monoclinic Tl2TbDyS4 (P2/m) by r2SCAN+rVV10 => mean atomic volume 26 Å³/atom